C14N4Cl4F6 (space group P-1) / r²SCAN+rVV10 / minimum C–F interatomic distance 1.33 Å / minimum C–N interatomic distance 1.33 Å / C–C nearest-neighbor distance 1.38 Å / minimum C–Cl interatomic distance 1.70 Å
MnHgRb$_{2}$Br$_{6}$ (space group C2/m, monoclinic) / r²SCAN+U+rVV10 / minimum Mn–Br interatomic distance 2.66 Å / minimum Hg–Br interatomic distance 2.73 Å / minimum Rb–Br interatomic distance 3.46 Å
calcium acetylide (space group I4/mmm, tetragonal) / r2SCAN / C–C nearest-neighbor distance 1.25 Å / minimum Ca–C interatomic distance 2.57 Å
FeAlB (space group Pmma) / r2SCAN / B–B nearest-neighbor distance 1.74 Å / minimum Fe–B interatomic distance 2.13 Å / minimum Al–B interatomic distance 2.29 Å
KNa2MnBr6 (space group P1) / r²SCAN+U+rVV10 / minimum Mn–Br interatomic distance 2.50 Å / minimum Na–Br interatomic distance 2.79 Å / minimum K–Br interatomic distance 3.08 Å
PdNi$_{3}$TiZrHfAs$_{4}$ (space group Pm, monoclinic) / r2SCAN / minimum Ni–As interatomic distance 2.32 Å / minimum Pd–As interatomic distance 2.49 Å / minimum Zr–As interatomic distance 2.61 Å / minimum Ti–As interatomic distance 2.65 Å / minimum Hf–As interatomic distance 2.69 Å
GaZnIrRh (space group F-43m, cubic) / r2SCAN / minimum Ir–Zn interatomic distance 2.60 Å / minimum Rh–Ga interatomic distance 2.60 Å / minimum Rh–Zn interatomic distance 2.60 Å
Bi$_{6}$Zr$_{5}$Sc$_{5}$ (space group Amm2, orthorhombic) / r2SCAN / minimum Sc–Bi interatomic distance 2.91 Å / minimum Zr–Bi interatomic distance 2.95 Å / Zr–Zr nearest-neighbor distance 2.95 Å
AuIrMg$_{5}$ (space group P4/mmm, tetragonal) / r2SCAN / minimum Mg–Ir interatomic distance 2.68 Å / Mg–Mg nearest-neighbor distance 2.81 Å / minimum Mg–Au interatomic distance 2.91 Å
Sr8Au2P (space group P-1) / r2SCAN / Au–Au nearest-neighbor distance 2.98 Å / minimum Sr–P interatomic distance 2.98 Å / minimum Sr–Au interatomic distance 3.13 Å
AuCeGe (space group P6$_{3}$/mmc, hexagonal) / r2SCAN / minimum Au–Ge interatomic distance 2.57 Å / minimum Ce–Au interatomic distance 3.28 Å
Ca3Pd2In9 (space group Immm) / r2SCAN / In–In nearest-neighbor distance 2.86 Å / minimum Pd–In interatomic distance 2.86 Å / minimum Ca–Pd interatomic distance 3.22 Å / minimum Ca–In interatomic distance 3.36 Å